First-principles data

When tetragonal La2Ir4CuGa3 (space group P-4m2, tetragonal) is calculated with r²SCAN, the d_NN(Ir–Ga) is 2.48 Å, the d_NN(Ir–Cu) is 2.54 Å and the d_NN(La–Ir) is 3.23 Å.

We ran r²SCAN on tetragonal CuZnS2 (space group P-4m2, tetragonal) and found that its d_NN(Cu–S) is 2.26 Å and its d_NN(Zn–S) is 2.31 Å.

When hexagonal Sc2Co3Ni (space group P63/mmc, hexagonal) is calculated with r²SCAN, the nearest-neighbour spacing d(Co–Co) is 2.38 Å, the d_NN(Co–Ni) is 2.50 Å and the d_NN(Sc–Ni) is 2.82 Å.

We ran r²SCAN+rVV10 on monoclinic BaYAuTe3 (space group P21/m, monoclinic) and found that its d_NN(Au–Te) is 2.82 Å, its d_NN(Y–Te) is 3.02 Å and its d_NN(Ba–Te) is 3.47 Å.

When monoclinic Y2Ru2Al (space group C2/c, monoclinic) is calculated with r²SCAN, the nearest-neighbour spacing d(Ru–Ru) is 2.52 Å, the d_NN(Ru–Al) is 2.55 Å and the d_NN(Y–Ru) is 2.89 Å.

We ran r²SCAN+rVV10 on orthorhombic RbCuPu2Se4 (space group Cmcm, orthorhombic) and found that its d_NN(Cu–Se) is 2.44 Å, its d_NN(Pu–Se) is 2.87 Å and its d_NN(Rb–Se) is 3.33 Å.

When monoclinic La6SiP2Se3 (space group C2/m, monoclinic) is calculated with r²SCAN+rVV10, the d_NN(La–P) is 2.97 Å, the d_NN(La–Si) is 3.00 Å and the d_NN(La–Se) is 3.10 Å.

When monoclinic Cs2Ce2VSe6 (space group C2/m, monoclinic) is calculated with r²SCAN+rVV10, the d_NN(V–Se) is 2.68 Å, the d_NN(Ce–Se) is 2.86 Å and the d_NN(Cs–Se) is 3.56 Å.